- V3Al (P4/mmm), -2.4% (100) biaxial strain, out-of-plane dimension fixed: hybrid DFT (HSE06) theoretical electronic band gap 0.00 eV; vs measured: unstrained V3Al (phase not stated): band gap 0 eV (a metal, no gap)